Calculated properties

compound; space group; method; remark; K/G; compressional wave velocity [km s⁻¹]; speed of sound (transverse waves) [km s⁻¹]; v_m [km s⁻¹]; Debye temperature [K]; minimum lattice thermal conductivity [W/(m·K)]
Bi₂CdCs₄; R3̄m; r²SCAN+rVV10; -; 2.75; 1.87; 0.92; 1.04; 80; 0.14
Co₂Ir; Immm; r2SCAN meta-GGA; metallic, and in good metals electrons carry most of the heat; 2.14; 5.16; 2.77; 3.09; 398; 1.1
Zr2Zn2Ga; Cmmm; r2SCAN meta-GGA; metallic, and in good metals electrons carry most of the heat; 1.71; 5.32; 3.05; 3.38; 388; 0.94
C₂₀H₂₀N₆NiO₁₀; P1̄; r²SCAN+rVV10; -; 3.45; 4.04; 1.85; 2.08; 296; 0.98
GaPtRhZr; I4̄m2; r2SCAN meta-GGA; metallic, and in good metals electrons carry most of the heat; 3.39; 4.79; 2.20; 2.48; 294; 0.81
La₂RuSi; Amm2; r2SCAN meta-GGA; metallic, and in good metals electrons carry most of the heat; 3.55; 3.51; 1.59; 1.79; 182; 0.43
Cr₅Ge₃; I4/mcm; r2SCAN meta-GGA; metallic, and in good metals electrons carry most of the heat; 1.55; 4.78; 2.81; 3.12; 379; 0.96
C₅H₇N₉; Pc; r²SCAN+rVV10; -; 2.86; 4.18; 2.04; 2.29; 317; 1.0
Sr3GaO; Pm-3m; r²SCAN+rVV10; metallic, and in good metals electrons carry most of the heat; 1.48; 4.44; 2.65; 2.93; 292; 0.61
CInMn₃; Pm3̄m; r2SCAN meta-GGA; metallic, and in good metals electrons carry most of the heat; 1.65; 5.38; 3.12; 3.46; 431; 1.1
Sn₄Ti₃Zr₂; P2₁/c; r2SCAN meta-GGA; metallic, and in good metals electrons carry most of the heat; 1.81; 5.24; 2.95; 3.29; 357; 0.82
Nb₂Ni₂Ru; P4/mbm; r2SCAN meta-GGA; metallic, and in good metals electrons carry most of the heat; 2.71; 6.09; 3.03; 3.40; 419; 1.2